First-principles data

1. Sn2GeSi3N8 [Pm, monoclinic]: DFT (PBEsol) unit cell volume (14 atoms) 174.3 Å³
2. FeGaTeO6 [P-31c]: HSE06 hybrid DFT unit-cell volume 189.4 Å³, number of atoms in the cell 18
3. LaCuGa3 [I-4m2, tetragonal]: DFT-LDA unit cell volume (Z = 2) 179.8 Å³, volume per atom 17.98 Å³
4. VNb2CN2 [I4mm, tetragonal]: MACE-MPA-0 (machine-learned potential) unit cell volume 126.5 Å³, number of formula units Z 2
5. MgTiI4 [P2/m]: r2SCAN+U+rVV10 cell volume (Z = 1) 207.5 Å³
6. Cs2Bi2Ga2O7 [P-3m1]: r2SCAN meta-GGA unit cell volume (13 atoms) 273.1 Å³, volume per atom 21.01 Å³
7. Ag2CdGeO4 [P2/c]: r2SCAN meta-GGA cell volume V 214.1 Å³, number of atoms in the cell 16
8. TiCo2Si [Fm-3m]: PET-OMat-S (machine-learned potential) volume of the conventional unit cell (Z = 4) 189.6 Å³, volume per atom 11.85 Å³
9. Ag2MoO5 [P-1, triclinic]: r2SCANh conventional cell volume 228.5 Å³, number of formula units Z 2
10. CsPbBi [Imm2, orthorhombic]: r2SCAN meta-GGA volume of the conventional unit cell 532.7 Å³, number of formula units Z 4
11. Co16Si15P [Fm-3m, cubic]: r2SCAN meta-GGA unit cell volume 1358 Å³, number of atoms in the cell 128, volume per atom 10.61 Å³
12. In5AlAs2Sb4 [P3m1]: MACE-MPA-0 (machine-learned potential) cell volume (Z = 1) 394.5 Å³